V-Ni-Ir compound V6NiIr (space group Pm-3)
functional: r2SCAN
remark: metallic, and in good metals electrons carry most of the heat
electronic thermal conductivity by Wiedemann Franz at 300 K: 11 W/(m K)
bulk over shear modulus: 2.08
longitudinal sound speed: 6.58 km/s
transverse sound speed: 3.56 km/s
mean sound speed: 3.97 km/s
Debye temperature: 503 K
minimum lattice thermal conductivity: 1.4 W/(m K)

Ru-Pt compound Ru3Pt (space group Pm-3m)
functional: r2SCAN
density: 14.88 g/cm³
mean distance to the nearest neighbour: 2.699 Å
lattice constant a: 3.817 Å
mean distance from the Ru site to its 12 nearest neighbours: 2.699 Å

CsEr2Ag3Te5 (space group Cmcm)
functional: r2SCAN+rVV10
formation energy: -1.02 eV per atom

CuNb2Se6 (copper niobium selenide) (space group C2/m)
functional: r2SCAN+rVV10
layer spacing in the crystal: 6.26 Å
shortest contact between layers: 3.58 Å

Ba(OH)2 (space group P21/c), holes
functional: HSE06 with spin–orbit coupling
highest power factor over relaxation time (300 K): 4.3 ×10¹⁰ W/(m K² s)

LaAg2IrO6 (lanthanum silver iridium oxide) (space group P2_1/c)
functional: r2SCAN
mean Bader basin volume (Ag): 17.1 Å³
mean Bader basin volume (La): 18.2 Å³
mean Bader basin volume (Ir): 10.2 Å³
mean Bader basin volume (O): 12.0 Å³

LaAg2O4 (space group C2/c)
functional: r2SCAN
mean phonon frequency (Ag): 173 cm-1
mean phonon frequency (La): 127 cm-1
mean phonon frequency (O): 379 cm-1

Rh2O3(II)-type Al2O3, C_O center, 8d (0.15, 0.39, 0.4), at the defect's most favourable chemical potentials
functional: r2SCAN with HSE06 band edges
formation energy with Fermi level at valence band top (charge +4): -5.58 eV
formation energy with Fermi level at valence band top (charge +3): -3.15 eV
formation energy with Fermi level at valence band top (charge +1): 1.70 eV
formation energy with Fermi level at valence band top (charge 0): 5.17 eV
formation energy with Fermi level at valence band top (charge -1): 8.61 eV
formation energy with Fermi level at valence band top (charge -2): 13.90 eV

thortveitite-type O7Sc2Si2, (100) biaxial strain, ε_∥ = +3%, ε_⊥ = 0
functional: mBEEF
energy relative to the unstrained cell: 21.97 meV/atom
mean in-plane stress, positive in tension: 10.30 GPa

La-Cu-Al compound La3Cu2Al2 (space group Immm)
functional: r2SCAN
plasma frequency: 2.65 eV
rms Fermi velocity: 3.12 ×10⁵ m/s
resistivity times mean free path: 23.2 ×10⁻¹⁶ Ω m²
lowest plasma frequency: 2.07 eV
highest plasma frequency: 2.97 eV
resistivity times mean free path along best axis: 18.8 ×10⁻¹⁶ Ω m²

UHf2O6 (space group C2/m)
functional: MACE-MPA-0 (machine-learned potential)
remark: without LO-TO splitting
highest zone-center phonon: 646 cm⁻¹

Be2Cm2GeO7 (space group P-42_1m)
functional: r2SCAN
sizes of spin moments (with spin-orbit coupling, Cm): 6.24 μB

Gd-V-Sn compound GdV6Sn6 (space group P6/mmm)
functional: r2SCAN
states at Fermi level with spin-orbit coupling: 0.44 per eV per atom

Sr3CoScO6 (strontium cobalt scandium oxide) (space group R-3c), at 600 kelvin
functional: r2SCAN+U
median speed (heat carriers along the worst direction): 2.7 km/s
median lifetime (heat carriers along the worst direction): 4.3 ps

C12H14Br2SiZr (space group C2/c)
functional: r2SCAN+rVV10
volume: 11.5 Å³ per atom

BaSnSi3O9 (space group P-6c2)
functional: r2SCAN
electronic permittivity: 2.75
ionic permittivity: 4.76
refractive index: 1.66
birefringence: 0.020
reflectance below the gap: 0.061
electronic polarisability: 17.2 Å³ per formula unit
observed: refractive index = 1.685 (pabstite, at 589 nm, in the basal plane)

KLiTe (potassium lithium telluride) (space group P4/nmm)
functional: r2SCAN+rVV10
field gradient Vzz (K): 0.46 ×10²¹ V/m²
field gradient's asymmetry (K): 0.00
quadrupole coupling size (K): 0.676 MHz
highest NQR line (K): 0.338 MHz
field gradient Vzz (Li): 0.037 ×10²¹ V/m²
field gradient's asymmetry (Li): 0.00

PtInF6 (space group C2/m)
functional: r2SCAN+rVV10
hole mass (at 13° from c): 3.9 m_e
hole mass (at 13° from the normal to the bc plane): 8.8 m_e

Ba2GaTiS5 (space group Cmc21)
functional: r2SCAN+rVV10
electron effective mass: 1.20 electron masses

Heusler ZrPd2Al (space group Fm-3m), +3% biaxial strain in the (001) plane
functional: SCAN
volume: 16.6 Å³ per atom

LaScGe (space group I4/mmm)
functional: r2SCAN
percent change of axes for 1 percent of volume (a): 0.33
percent change of axes for 1 percent of volume (c): 0.34

B2C8N8Zn (space group P-3m1)
functional: r2SCAN+rVV10
electron effective mass: 1.90 electron masses

Rb2NpPu2S6 (space group C2/m)
functional: r2SCAN+rVV10
largest spin moment within a sphere: 4.69 μB

C26H39Cl2N2O4Y (space group C2)
functional: r2SCAN+rVV10
formation energy: -0.30 eV per atom